[r2SCAN] Heusler MnNi2Sb (Fm-3m): net magnetic moment = 4.21 μB/formula unit
[r2SCAN] NaNpO(PO4) (C2/c): net magnetic moment = 3.00 μB/formula unit
[r2SCAN] CuIn (P6/mmm): net magnetic moment = 0.00 μB/formula unit
[r2SCAN+rVV10] MgSb2O4 (I4/mmm): net magnetic moment = 0.00 μB/formula unit
[r2SCAN] SrBeSbF (P4/nmm): net magnetic moment = 0.00 μB/formula unit
[PBE] Gd2CO (I4_1/amd): net magnetic moment = 13.99 μB/formula unit
[r2SCAN] Rb8CrMo7Sb8O48 (Cm): net magnetic moment = 0.00 μB/formula unit
[r2SCAN+D4] Bi3O2S3 (I4/mmm): net magnetic moment = 0.00 μB/formula unit
[r2SCAN+rVV10] LiVO2F2 (I4_1md): net magnetic moment = 0.00 μB/formula unit
[r2SCAN+rVV10] LiAg3Si2O6 (Pc): net magnetic moment = 0.00 μB/formula unit
[HSE06] MgZnSe2 (R3m): net magnetic moment = 0.00 μB/formula unit
[r2SCAN] Hf2Ni5N (P-3) (remark: the magnetic order is undecided): net magnetic moment = 0.00 μB/formula unit
[r2SCAN+rVV10] ZnInN2 (I-42d): net magnetic moment = 0.00 μB/formula unit
[r2SCAN] ScCoNi (Imma): net magnetic moment = 1.08 μB/formula unit
[SCAN] CaFe5 (P6/mmm) (remark: another spin order may be lower): net magnetic moment = 13.36 μB/formula unit
[HSE06] NbMn2 (P6_3/mmc) (remark: in its own antiferromagnetic order): net magnetic moment = 0.00 μB/formula unit
[PBEsol] Co10SiGe (Imm2) (remark: doubtful: it relaxed to a cell whose proportions differ from the given one's by over 8%; another spin order may be lower): net magnetic moment = 12.79 μB/formula unit
[PBEsol] plutonium monosilicide (PuSi) (F-43m) (remark: not the ground state): net magnetic moment = 5.04 μB/formula unit
[r2SCANh] nickel chromite (NiCr2O4) (Fd-3m) (remark: in its own antiferromagnetic order): net magnetic moment = 0.00 μB/formula unit
[r2SCAN] Lu2RuO6 (P321): net magnetic moment = 2.00 μB/formula unit
[r2SCAN+rVV10] rhombohedral rubidium germanium iodide (R3m): net magnetic moment = 0.00 μB/formula unit
[rev-vdW-DF2] VMoSSe3 (P3m1) (remark: another spin order may be lower): net magnetic moment = 0.86 μB/formula unit
[PBEsol] Mg2VO4 (C2/m) (remark: another spin order may be lower): net magnetic moment = 1.00 μB/formula unit
[r2SCAN+rVV10] CsAc2CuSe4 (Cmcm): net magnetic moment = 0.00 μB/formula unit